| compound | symmetry | system | method | remark | result | experiment |
|---|---|---|---|---|---|---|
| CeMoO4Cl | Pc | - | BLYP | - | E_f -2.6 eV/atom | - |
| Ag₂AlSnSe₄ | I4̄ | - | HSE06 | - | maximum absolute site-projected moment within Sn spheres 0.14 μB; maximum absolute site-projected moment within Se spheres 0.11 μB | - |
| BaZrN₂ | P4/nmm | - | r²SCAN+rVV10 | - | shear modulus 43 GPa; Young's modulus E 114 GPa | - |
| SrIn₂P₂ | P6₃/mmc | S_{P} center | HSE06 | further charges may be stable | (+/0) CTL above the VBM 1.02 eV; (+/0) CTL below the CBM 0.00 eV | - |
| Hf2Ni2AlBi | I-42d | - | r²SCAN shifted to the HSE06 gap | - | refractive index at 589 nm (E ⊥ c) 4.49; n_c(589 nm) 4.71 | - |
| NiAs-type ScTe | - | (112̄0) plane strained biaxially by -2% | TPSS | doubtful | average Fermi velocity 2.894 10⁵ m/s | - |
| La₂MgSi₂ | P4/mbm | - | r²SCAN | - | ρ_calc 4.67 g/cm³; energy relative to competing phases -53 meV/atom; crystal binding energy relative to isolated atoms 4.51 eV/atom; DOS(E_F) 0.36 per eV per atom | - |
| VW₄Mo | C2/m | - | r²SCAN | - | spectral width of the indefinite-permittivity range 0.00 eV; ⟨ε_2^inter⟩ (800–2500 nm) 30 | - |
| C₁₅H₁₄BrNO₂ | P1̄ | - | r²SCAN+rVV10 | - | DOS effective mass m_d* of the conduction band 2.2 m0; conduction band effective density of states N_c at 300 K 8.1e+19 cm^-3; energy separation to the next conduction band 0.09 eV; m_h* 6.0 m0; m_dh* 5.2 m0; valence band effective density of states N_v at 300 K 2.9e+20 cm^-3 | - |
| BiMg₂MnO₆ | P1 | - | r²SCAN+U | - | MFP above which phonons contribute half of κ_L at 300 K from the Boltzmann transport equation with r²SCAN+U 70.8 nm; four-phonon contribution to the total scattering rate of heat-carrying phonons at 300 K (BTE, r2SCAN+U) 4.0 % | - |
| monoclinic CrCl₃ | - | - | revPBE | it relaxed far from the starting structure | E_f -1.1 eV/atom | formation enthalpy = -560 kJ/mol (monoclinic) |
| TiMo5Si2 | P-4m2 | - | r²SCAN | - | C_abs/V of a small sphere in water (400–700 nm) 8.4 μm²/μm³; C_abs/V of a small sphere in water (700–1350 nm) 3.3 μm²/μm³ | - |
| Nb5Si3 | I4/mcm | (001) surface, ending in half a plane of Si over 2 Nb | r²SCAN | - | work function φ 4.3 eV | - |
| PdSe₂O₅ | C2/c | Mn_{Pd} center | r²SCAN+rVV10 with HSE06 band edges | - | ZPL (e⁻ capture at q = +1) 1.55 eV | - |
| In₂O₃ | Pnma | holes in the valence band | HSE06 + spin-orbit coupling | - | absolute Seebeck coefficient S(T = 600 K) at doping level N = 1e+18 cm⁻³ 790 uV/K; absolute Seebeck coefficient S(T = 600 K) at doping level N = 1e+19 cm⁻³ 592 uV/K; absolute Seebeck coefficient S(T = 600 K) at doping level N = 1e+20 cm⁻³ 395 uV/K; absolute Seebeck coefficient S(T = 600 K) at doping level N = 1e+21 cm⁻³ 210 uV/K | - |
| C₇H₂Ag₂O₆ | C2/c | n-type carriers | HSE06 + spin-orbit coupling | The electrons are so heavy that they may hop rather than move in bands, which the calculation assumes | maximum PF/τ at 300 K 10 ×10¹⁰ W/(m K² s); maximum PF/τ at 600 K 10 ×10¹⁰ W/(m K² s); maximum PF/τ at 900 K 9.1 ×10¹⁰ W/(m K² s) | - |